Computed values

formula & symmetry & theory & result \\
\hline
Rb$_{2}$NaNpF$_{6}$ & C2/m, no. 12 & r2SCAN+U & saturation magnetic polarisation J$_{s}$ 0.25 T \\
Ta$_{2}$GaN & P6$_{3}$/mmc, no. 194 & r2SCAN & density of states at the Fermi level with spin-orbit coupling 0.30 per eV per atom \\